Simulation summary

Zr5Sc3Pb8 (Cm) | GGA-PBEsol | unit cell volume (32 atoms) 770.2 Å³
Zr8Au (I4/mmm) | PET-MAD-S 1.6 (machine-learned potential) (remark: doubtful: it relaxed to a cell whose proportions differ from the given one's by over 8%) | unit cell volume (18 atoms) 398.7 Å³